Calculated properties

Task: estimate the HSE06 with spin–orbit coupling result for CB electrons in LiYSiO<sub>4</sub> (space group #14).
Answer: thermopower at 600 K for a doping level of 1e+18 cm⁻³ -514 μV K⁻¹, thermopower at 600 K for a doping level of 1e+19 cm⁻³ -318 μV K⁻¹ and thermopower at 600 K for a doping level of 1e+20 cm⁻³ -140 μV K⁻¹